| formula | symmetry | method | real relative permittivity (n² − k²) at 633 nm | imaginary part of the dielectric constant at a wavelength of 633 nm |
|---|---|---|---|---|
| Rh2PdAl8 | P-1 | r²SCAN | -1.7 | 16 |
| tetragonal Ba2Pt4Sn3Ge | P-4m2 | r²SCAN | -10 | 14 |
| rhombohedral Mg4Ag3Au | R-3m | r²SCAN | -16 | 22 |
| cubic TiCoIrAl | F-43m | r²SCAN | 15 | 13 |
| orthorhombic Sc5Au2Si2 | Cmce | r²SCAN | -0.31 | 16 |
| Ba2PdIn4Ga3 | P-4m2 | r²SCAN | -6.8 | 24 |
| tetragonal SrRh2As2 | I4/mmm | r²SCAN | 2.5 | 12 |
| tetragonal LaMnGa6 | P4/mmm | r²SCAN | -2.2 | 27 |
| ErVB4 | Pbam | r²SCAN | 5.6 | 18 |
| tetragonal Ba2Cu4GaGe3 | P-4m2 | r²SCAN | -6.5 | 11 |
| orthorhombic Ni3PtSi4 | Pmm2 | r²SCAN | 4.5 | 24 |
| CoPt2Cu | R-3m | r²SCAN | -12 | 19 |
| orthorhombic Y6Ru5Zn | Immm | r²SCAN | -4.5 | 13 |
| triclinic NiSi4P4 | P1 | r²SCAN | 19 | 9.2 |
| PdPt3Cu2 | Fddd | r²SCAN | -16 | 23 |
| orthorhombic Sr3Ga3Al2 | Cmcm | r²SCAN | 4.3 | 25 |
| orthorhombic SrNiAl3 | Pnma | r²SCAN | 1.1 | 21 |
| cubic YbTl3 | Pm-3m | r²SCAN | -25 | 10 |
| orthorhombic La2IrCuGe4 | Amm2 | r²SCAN | -0.14 | 16 |
| rhombohedral Sc3Au2Zn7 | R-3m | r²SCAN | -5.2 | 9.0 |
| monoclinic Ca8PtIn2 | C2/m | r²SCAN | -5.9 | 12 |
| monoclinic PtGe | C2/m | r²SCAN | 3.9 | 19 |
| tetragonal V2Ni6Cu | P42/mnm | r²SCAN | 5.4 | 42 |
| VRuRh | P3m1 | r²SCAN | 11 | 52 |
| Ni2GeP | Pbcm | r²SCAN | -7.0 | 16 |
| orthorhombic RuCuAl | Cmmm | r²SCAN | -0.15 | 24 |
| cubic Ba2TaNbO6 | Fm-3m | r²SCAN | -0.68 | 0.83 |
| Ta5Mn | P4/mmm | r²SCAN | -1.6 | 23 |
| YPt3Zn2 | P63/mmc | r²SCAN | -7.5 | 11 |
| CaNbIr | P4/nmm | r²SCAN | 7.3 | 13 |
| SrNi2Rh | R3m | r²SCAN | -4.6 | 14 |
| Rh3VS4 | P-43m | r²SCAN | -2.5 | 9.0 |